DFT results

bcc Ta by r2SCAN meta-GGA -> unit cell volume (2 atoms) 36.11 Å³, volume per atom 18.06 Å³
Hf₅MoRu₄ (space group P4/mmm, #123) by HISS -> volume of the conventional unit cell 170.3 Å³, number of formula units Z 1
AuGaBr4 (space group C2/m) by PBE+D3(BJ) -> cell volume V (Z = 2) 344.3 Å³
ScRuAuZn (space group Pmmm) by r2SCAN meta-GGA -> unit cell volume 62.80 Å³, number of formula units Z 1
PdNiInSn (space group F4̄3m, #216) by SevenNet-0 (machine-learned potential) -> unit cell volume (16 atoms) 276.5 Å³
Sr3Ag2 (space group R-3) by r2SCAN meta-GGA -> conventional cell volume (hexagonal axes, 45 atoms) 1611 Å³
NiThI₆ (space group R3, #146) by r2SCAN+rVV10 -> volume of the unit cell (hexagonal axes) 942.0 Å³, number of atoms in the cell 24
ScFe₄Al₈ (space group I4/mmm, #139) by r2SCAN meta-GGA -> unit cell volume (26 atoms) 368.4 Å³, volume per atom 14.17 Å³
MgLaAg₂Zn₂ (space group P3̄m1, #164) by HSE06 hybrid DFT -> cell volume (6 atoms) 128.2 Å³
Li2TlAsS4 (space group I-42m) by HSE06 hybrid DFT -> conventional cell volume (16 atoms) 364.9 Å³
In3GaAs3Sb (space group Pm) by HSE06 hybrid DFT -> cell volume 229.4 Å³, number of formula units Z 1
Ca₃ZrO₅ (space group P2₁/c, #14) by r2SCAN meta-GGA -> unit cell volume (36 atoms) 484.6 Å³